Computed values

compound & symmetry & case & theory & remark & result & expt. \\
\hline
Cu2Au3 & Immm & - & r2SCAN meta-GGA & - & E_hull 6 meV/atom; cohesive energy per atom 3.66 eV per atom; total DOS at the Fermi energy 0.27 per eV per atom; unenhanced Sommerfeld coefficient γ 3.25 mJ/(mol K²); theoretical density 15.71 g cm⁻³; energy of formation including the spin-orbit interaction -0.052 eV per atom & - \\
Y2Ni4AlSi3 & P-4m2 & - & PBEsol+DMFT & - & γel 14.67 mJ/(mol K²) & - \\
BeCdTe₂ & I-42d & - & r2SCAN+rVV10 & - & vibrational entropy S_vib at T = 50 K 25.6 J/(mol K); vibrational entropy S_vib at T = 100 K 61.2 J/(mol K); vibrational entropy S_vib at T = 200 K 112.0 J/(mol K); vibrational entropy S_vib at T = 298 K 146.8 J/(mol K); vibrational entropy S_vib at T = 600 K 212.8 J/(mol K); vibrational entropy S_vib at T = 1000 K 262.8 J/(mol K) & - \\
Mo₅Y & P4/mmm & - & PBEsol+DMFT & - & γel 12.330 mJ/(mol K²) & - \\
LuYO₄ & Cm & - & a learned potential, harmonic, at constant volume, on a structure that the potential relaxed and DFT didn't & - & lattice specific heat Cv at 298 K (harmonic phonons, ML potential) 115.8 J/(mol K) & - \\
InNi₆Nb & P4/mmm & - & PBEsol+DMFT & - & γel 3.608 mJ/(mol K²) & - \\
BiAgLa₂ & P4/mmm & - & r2SCAN+rVV10 & - & E_hull 112 meV/atom; cohesive energy per atom 4.21 eV per atom; total DOS at the Fermi energy 0.63 per eV per atom; unenhanced Sommerfeld coefficient γ 5.92 mJ/(mol K²); theoretical density 8.29 g cm⁻³; energy of formation including the spin-orbit interaction -0.658 eV per atom & - \\
AgFeY₃ & - & slab cut parallel to the (010) plane, ~8 Å thick, indexed on the ordered crystal's axes & PBEsol+DMFT & - & γel 12.545 mJ/(mol K²) & - \\
doubly substituted Co₃Sn₂ (Co → Pd at 4 of 12 Co sites, Sn → Zn at 2 of 8 Sn sites) & - & - & r2SCAN meta-GGA & it fails the test of stability & volume change on formation from the elements -7.33 %; formation enthalpy -0.133 eV/atom; reaction energy for formation from competing phases 0.12 eV/atom & - \\
Sn₂Nb₅Ti & P-4m2 & - & r2SCAN meta-GGA & - & E_hull 23 meV/atom; cohesive energy per atom 5.66 eV per atom; total DOS at the Fermi energy 1.31 per eV per atom; unenhanced Sommerfeld coefficient γ 24.64 mJ/(mol K²); theoretical density 8.39 g cm⁻³; energy of formation including the spin-orbit interaction -0.237 eV per atom & - \\
Ni₃Ge₂ & P-6m2 & - & r2SCAN, harmonic & - & high-to-low edge ratio of the lowest-lying vibrational band gap at the r2SCAN level (1 if no gap opens) 1; DFT-r2SCAN zero point energy 32.9 meV/atom; vibrational contribution to the entropy at 298 K using the r²SCAN functional 164.5 J/(mol K) & - \\
AlBa₃Sb₂O₉ & P-3m1 & - & r2SCAN meta-GGA & - & E_hull 55 meV/atom; cohesive energy per atom 5.20 eV per atom; total DOS at the Fermi energy 0.06 per eV per atom; unenhanced Sommerfeld coefficient γ 2.1 mJ/(mol K²); theoretical density 6.78 g cm⁻³; energy of formation including the spin-orbit interaction -2.507 eV per atom & - \\
V₂Ti & I4/mmm & - & r2SCAN meta-GGA & - & E_hull 0.0 meV/atom; cohesive energy per atom 4.69 eV per atom; total DOS at the Fermi energy 1.02 per eV per atom; unenhanced Sommerfeld coefficient γ 7.17 mJ/(mol K²); theoretical density 5.38 g cm⁻³ & - \\
PuCe₂K₂Se₆ & C2/m & - & r2SCAN+rVV10 & - & E_hull 38 meV/atom; cohesive energy per atom 4.66 eV per atom; total DOS at the Fermi energy 1.27 per eV per atom; unenhanced Sommerfeld coefficient γ 33.0 mJ/(mol K²); theoretical density 4.96 g cm⁻³; energy of formation including the spin-orbit interaction -1.889 eV per atom & - \\
GaInSiF₆ & P3m1 & - & r2SCAN meta-GGA & - & isochoric heat capacity CV at T = 50 K 76.5 J/(mol K); isochoric heat capacity CV at T = 100 K 107.1 J/(mol K); isochoric heat capacity CV at T = 200 K 154.8 J/(mol K); isochoric heat capacity CV at T = 298 K 181.8 J/(mol K); isochoric heat capacity CV at T = 600 K 211.5 J/(mol K); isochoric heat capacity CV at T = 1000 K 219.6 J/(mol K) & - \\
BiY₂Te & R-3m & - & r2SCAN+rVV10 & - & E_hull 8 meV/atom; cohesive energy per atom 4.80 eV per atom; total DOS at the Fermi energy 0.40 per eV per atom; unenhanced Sommerfeld coefficient γ 3.76 mJ/(mol K²); theoretical density 7.10 g cm⁻³; energy of formation including the spin-orbit interaction -1.349 eV per atom & - \\
SiC3 & P31m & - & DFT (PBEsol) & - & average linear thermal expansion coefficient at 300 K 1.890 ppm/°C; mean Gruneisen parameter ⟨γ⟩ (300 K) 0.727; Cp (300 K) 44.24 J/(mol K); absolute entropy at 298.15 K 23.960 J/(mol K) & - \\
Pd₅Mg₂Si₃ & Cmc2₁ & - & r2SCAN meta-GGA & - & E_hull 36 meV/atom; cohesive energy per atom 4.41 eV per atom; total DOS at the Fermi energy 0.30 per eV per atom; unenhanced Sommerfeld coefficient γ 7.0 mJ/(mol K²); theoretical density 7.28 g cm⁻³ & - \\
Ga₂NiSc & Cmcm & - & r2SCAN meta-GGA & - & E_hull 0.0 meV/atom; cohesive energy per atom 4.28 eV per atom; total DOS at the Fermi energy 0.37 per eV per atom; unenhanced Sommerfeld coefficient γ 3.44 mJ/(mol K²); theoretical density 6.60 g cm⁻³ & - \\
Ag2GeS3 & Cmc21 & element: Ag & r2SCAN, harmonic, at constant volume & - & harmonic vibrational heat capacity at 298 K calculated with r2SCAN 137.4 J/(mol K) & - \\
Co₂YLa & Pmc2₁ & - & r2SCAN meta-GGA & - & E_hull 96 meV/atom; cohesive energy per atom 4.39 eV per atom; total DOS at the Fermi energy 0.45 per eV per atom; unenhanced Sommerfeld coefficient γ 4.20 mJ/(mol K²); theoretical density 6.22 g cm⁻³ & - \\
SnAgF₆ & P-1 & - & r2SCAN meta-GGA & - & isochoric heat capacity CV at T = 50 K 45.6 J/(mol K); isochoric heat capacity CV at T = 100 K 94.4 J/(mol K); isochoric heat capacity CV at T = 200 K 146.4 J/(mol K); isochoric heat capacity CV at T = 298 K 169.6 J/(mol K); isochoric heat capacity CV at T = 600 K 190.4 J/(mol K); isochoric heat capacity CV at T = 1000 K 196.0 J/(mol K) & - \\
Mo₃NbSe₆Te₂ & P3m1 & - & PBEsol+DMFT & - & γel 14.17 mJ/(mol K²) & - \\
Pd₃CaCs₂F₁₂ & R-3m & - & r2SCAN meta-GGA & - & E_hull 50 meV/atom; cohesive energy per atom 3.77 eV per atom; total DOS at the Fermi energy 0.06 per eV per atom; unenhanced Sommerfeld coefficient γ 2.3 mJ/(mol K²); theoretical density 4.38 g cm⁻³ & - \\
CuPdBr₆ & C2/m & - & PBEsol+DMFT & - & γel 12.104 mJ/(mol K²) & - \\
Pd2Ga & Pnma & - & r2SCAN meta-GGA & - & E_hull 0.0 meV/atom; cohesive energy per atom 4.32 eV per atom; total DOS at the Fermi energy 0.40 per eV per atom; unenhanced Sommerfeld coefficient γ 2.82 mJ/(mol K²); theoretical density 10.71 g cm⁻³ & - \\
AlPt₄Ti & Cmmm & (001)-plane biaxial strain: +1% & PBEsol+DMFT & - & γel 6.516 mJ/(mol K²) & - \\
CrMn5Co6 & Immm & - & r2SCAN meta-GGA & - & E_hull 78 meV/atom; cohesive energy per atom 4.08 eV per atom; total DOS at the Fermi energy 0.49 per eV per atom; unenhanced Sommerfeld coefficient γ 13.9 mJ/(mol K²); theoretical density 8.00 g cm⁻³ & - \\
Ag₃RuLa₄ & P4/mmm & - & r2SCAN meta-GGA & - & E_hull 68 meV/atom; cohesive energy per atom 4.07 eV per atom; total DOS at the Fermi energy 0.84 per eV per atom; unenhanced Sommerfeld coefficient γ 15.92 mJ/(mol K²); theoretical density 7.74 g cm⁻³ & - \\
Ir₇V & Fm-3m & - & r2SCAN meta-GGA & - & E_hull 18 meV/atom; cohesive energy per atom 7.08 eV per atom; total DOS at the Fermi energy 0.66 per eV per atom; unenhanced Sommerfeld coefficient γ 12.48 mJ/(mol K²); theoretical density 20.64 g cm⁻³; energy of formation including the spin-orbit interaction -0.258 eV per atom & - \\
GaPt₄Si₃ & Pm & - & r2SCAN meta-GGA & - & E_hull 0.0 meV/atom; cohesive energy per atom 5.68 eV per atom; total DOS at the Fermi energy 0.20 per eV per atom; unenhanced Sommerfeld coefficient γ 3.84 mJ/(mol K²); theoretical density 12.74 g cm⁻³; energy of formation including the spin-orbit interaction -0.711 eV per atom & - \\
α-Ta₂C & - & - & r2SCAN meta-GGA & - & vibrational entropy S_vib at T = 50 K 4.5 J/(mol K); vibrational entropy S_vib at T = 100 K 20.7 J/(mol K); vibrational entropy S_vib at T = 200 K 49.5 J/(mol K); vibrational entropy S_vib at T = 298 K 71.4 J/(mol K); vibrational entropy S_vib at T = 600 K 117.0 J/(mol K); vibrational entropy S_vib at T = 1000 K 153.6 J/(mol K) & standard entropy = 20.7 cal/(mol K) (298 K) \\